First-principles data

crystal & symmetry & system & functional & remark & result \\
\hline
W(110) (Pm$\bar{3}$n)/Lu$_2$Sn$_2$O$_7$(110) (Fd$\bar{3}$m) Schottky contact & - & - & r2SCAN+rVV10 with HSE06 band edges & this method failed a lab check: a barrier's change between two metals on one substrate & Schottky barrier height for electrons 0.997 eV; Schottky barrier height for holes 3.45 eV \\
Lu$_2$O$_3$(100) (Ia$\bar{3}$) on a CdSe(11$\bar{2}$0) (P6$_3$mc) substrate & - & - & r2SCAN+rVV10 with HSE06 band edges & - & valence band discontinuity ΔE$_v$ (positive if higher in Lu$_2$O$_3$) -1.10 eV; conduction band discontinuity ΔE$_c$ (positive if higher in Lu$_2$O$_3$) 3.16 eV \\
As$_3$CuHf$_2$ & P$\bar{4}$m2, tetragonal & in the CuHf$_2$Sb$_3$ lattice & HSE06 & - & wavenumber of the lowest-lying optical phonon at the Brillouin zone centre (negative if imaginary) 39.30 1/cm \\
LaCoC2 & Cc & - & HSE06 + SOC & - & Seebeck coefficient along the most conductive principal axis at 300 K without doping -167 μV K⁻¹; Seebeck coefficient along the most conductive principal axis at 600 K without doping -85 μV K⁻¹; Seebeck coefficient along the most conductive principal axis at 900 K without doping -58 μV K⁻¹; S (undoped, second-best conducting axis, 300 K) 269 μV K⁻¹; S (undoped, second-best conducting axis, 600 K) 108 μV K⁻¹; S (undoped, second-best conducting axis, 900 K) 52 μV K⁻¹ \\
Ba4Pt & Pm-3m & - & r2SCAN & - & V$_{zz}$(Pt) 0.00 ×10²¹ V/m² \\
Ba$_2$CrNbO$_6$ & Fm$\bar{3}$m, cubic & - & PBEsol+DMFT & not the ground state & largest paramagnetic-state d-shell local moment at long times 2.878 μ_B; largest instantaneous d-electron local moment 3.039 μ_B \\
B$_2$Hf$_2$Ni & Cmmm, orthorhombic & - & r2SCAN & - & average volume per atom 12 Å³/atom \\
AuCuS$_3$Se & P2$_1$/m, monoclinic & - & r2SCAN & - & second-order elastic constant C$_{46}$ 8.1 GPa \\
Be$_2$Hf$_2$In & P4/mbm, tetragonal & - & r2SCAN & - & formation energy -0.3 eV atom⁻¹ \\
AlNi$_2$ & I4/mcm, tetragonal & - & PBEsol+DMFT & - & largest paramagnetic-state d-shell local moment at long times 0.097 μ_B; largest instantaneous d-electron local moment 0.970 μ_B; mass enhancement m*/m 1.448 \\
As$_4$Ga$_4$HgS & R3m, rhombohedral & - & r2SCAN & - & electron effective mass m* 0.06 m₀ \\
ordered Hf$_{0.5}$Zr$_{0.5}$S$_{0.5}$Se$_{1.5}$ & Cm, monoclinic & nanosheet, layer count 3 & rVV10 & - & cleavage energy E$_{cl}$ 0.4 J/m² \\
ordered Mg$_{0.5}$Cd$_{0.5}$Te & R3m, rhombohedral & Cd vacancy defect & r2SCAN+rVV10 with HSE06 band edges & further charges may be stable & ZPL of the conduction-band-to-defect transition (initial charge state -1) 1.07 eV; lattice relaxation energy for electron capture by the -1 charge state 0.35 eV; average phonon energy ⟨ħω⟩ for electron trapping at a defect of charge -1 23 meV; HR factor S, lower limit (e⁻ capture, charge state -1) 15.1; classical barrier height E$_b$ for radiationless electron capture at defect charge -1 0.37 eV; PL band maximum ħω_max for radiative capture of a CBM electron in charge state -1 0.72 eV \\
ordered ZrZnGa$_{0.5}$Al$_{0.5}$ & P$\bar{6}$m2, hexagonal & - & PBEsol & - & wavenumber of the lowest-lying optical phonon at the Brillouin zone centre (negative if imaginary) 65.07 1/cm \\
pyrite-type CdSe$_2$ & - & - & r2SCAN+rVV10 & - & number of electrons in occupied 4d states per Cd atom 10; centroid of the occupied Cd 4d PDOS (E$_{VBM}$ = 0) -8.65 eV; number of electrons in occupied 4p states per Se atom 4.6; centroid of the occupied Se 4p PDOS (E$_{VBM}$ = 0) -3.27 eV \\
AgBr$_4$GaHg & I$\bar{4}$, tetragonal & - & r2SCAN+rVV10 shifted to the HSE06 gap & - & computed excess of the optical onset over the energy gap 0.55 eV; photon energy hν at the 10 per micron onset of direct absorption 3.38 eV; direct contribution to the absorption coefficient at 589 nm 0.00 per μm; ideal solar cell efficiency for a 0.5 μm thick absorber with direct absorption only 4.3 % \\
Ca2Pd2Sn3 & C2/m & - & r2SCAN & - & second-order elastic constant C$_{44}$ 50.5 GPa; second-order elastic constant C$_{55}$ 26.9 GPa; second-order elastic constant C$_{66}$ 25.2 GPa; second-order elastic constant C$_{15}$ 4.0 GPa; second-order elastic constant C$_{25}$ 3.7 GPa; second-order elastic constant C$_{35}$ 7.8 GPa \\
Ba$_2$SSe$_3$Ti & Immm, orthorhombic & - & r2SCAN+rVV10 & - & L* value 67; CIELAB a* -1; CIE 1976 b* coordinate 13; C* 13 \\
IGZO & P2/m, monoclinic & Zn-vacancy pair (Zn$_{\mathrm{Ga}}$–Vac$_{\mathrm{Ga}}$), ordered alloy & r2SCAN & - & metastable trap level E$_t$ − E$_v$ (-2/-3) 0.91 eV \\
Cu$_3$Pu$_2$Rh & R$\bar{3}$m, rhombohedral & - & r2SCAN & - & mean Pu Bader volume 19.9 Å^3; mean Rh Bader volume 18.4 Å^3; mean Cu Bader volume 14.0 Å^3 \\
barium trisulfide (101) surface & P$\bar{4}$2$_1$m, tetragonal & - & the study of adsorption in HSE06 (starting from r2SCAN+rVV10's structures) & - & adsorption energy E$_{ads}$ of H at the HSE06 level 0.30 eV \\
Ag$_2$In$_3$Mg$_3$Ru & P$\bar{6}$2m, hexagonal & - & r2SCAN & - & average volume per atom 19 Å³/atom \\
CaRu6As4 & P-6m2 & - & r2SCAN & - & computed electronic band gap 0.0 eV \\
H$_2$INa & P2$_1$/m, monoclinic & Br-on-I substitution, sublattice concentration 1/8 & r2SCAN+D3(BJ) & - & ΔE$_{sub}$ -0.5 eV \\